DFT results

r²SCAN gives PdNiW in Cmcm a lightness in the CIE L*a*b* color space of 81, an a* value of 0.00, a b* of 0.00 and a CIELAB chroma C* of 0.00. r²SCAN predicts that Pd₈P in I4/mmm has a lightness in the CIE L*a*b* color space of 86, an a* value of 0.00, a b* of 5 and a CIELAB chroma C* of 5. r²SCAN gives NbZr₂Mg in P4/mmm a lightness in the CIE L*a*b* color space of 78, an a* value of -5, a b* of 0.00 and a CIELAB chroma C* of 5. r²SCAN gives Y6RuS4 in Cmcm a lightness in the CIE L*a*b* color space of 70, an a* value of 2, a b* of 6 and a CIELAB chroma C* of 7. r²SCAN predicts that YScAgGa in F-43m has a lightness in the CIE L*a*b* color space of 72, an a* value of 4, a b* of 2 and a CIELAB chroma C* of 4. r²SCAN gives Cu₂Mg₅Sr in Immm a lightness in the CIE L*a*b* color space of 89, an a* value of 0.00, a b* of 2 and a CIELAB chroma C* of 2. r²SCAN gives NiHfSc in Pnma a lightness in the CIE L*a*b* color space of 73, an a* value of 2, a b* of 2 and a CIELAB chroma C* of 3. r²SCAN+rVV10 predicts that Ho₂Te₅ in Cmcm has a lightness in the CIE L*a*b* color space of 67, an a* value of 22, a b* of 7 and a CIELAB chroma C* of 23. r²SCAN gives Zr₂S₃ in P3̄1c a lightness in the CIE L*a*b* color space of 51, an a* value of 23, a b* of -7 and a CIELAB chroma C* of 24. r²SCAN predicts that Cu₄YLa in Immm has a lightness in the CIE L*a*b* color space of 83, an a* value of 9, a b* of 21 and a CIELAB chroma C* of 23. r²SCAN gives FrIrO3 in P63/mmc a lightness in the CIE L*a*b* color space of 47, an a* value of 10, a b* of -10 and a CIELAB chroma C* of 15. r²SCAN predicts that PtRh₂Ru in I4̄m2 has a lightness in the CIE L*a*b* color space of 91, an a* value of 0.00, a b* of 1 and a CIELAB chroma C* of 1. r²SCAN gives Sc4Mg3Rh in P4/mmm a lightness in the CIE L*a*b* color space of 76, an a* value of 1, a b* of 3 and a CIELAB chroma C* of 3. r²SCAN predicts that Y4Pd2In5 in P2/m has a lightness in the CIE L*a*b* color space of 78, an a* value of 0.00, a b* of 5 and a CIELAB chroma C* of 5. r²SCAN predicts that Ga₇Ni₃ in Im3̄m has a lightness in the CIE L*a*b* color space of 82, an a* value of -2, a b* of -1 and a CIELAB chroma C* of 2. r²SCAN predicts that Pt₂Ru₃W₃ in Pmmm has a lightness in the CIE L*a*b* color space of 84, an a* value of 1, a b* of 2 and a CIELAB chroma C* of 2.